Crystal & Space group & Functional & Remark & Magnetic moment [μB per formula unit] \\
\hline
NiRuCo2 & Cmmm & revTPSS & another spin order may be lower & 3.76 \\
Ti4O5 & I4/m & r2SCAN & - & 0.00 \\
RhFe3 & P6_3/mmc & r2SCAN & - & 9.65 \\
FeLiNaF4 & Imma & PBE+U & another spin order may be lower & 4.00 \\
BaVO3 & Pm-3m & mBEEF & - & 1.0 \\
Mn3SeO6 & R3 & LAK & another spin order may be lower & 7.0 \\
NiPd4Fe4 & I4/mmm & r2SCAN & another spin order may be lower & 14.21 \\
Ga2Al2Co2Mn & P4mm & LDA (VWN) & another spin order may be lower & 1.37 \\
Nb2SiTe4 & P21/c & r2SCAN & - & 0.00 \\
Bi5PS6 & C2/m & r2SCAN & - & 0.00 \\
In4Cd3Ca & P4/mmm & PBE & - & 0.00 \\
YTeF & Cmcm & r2SCAN & - & 0.00 \\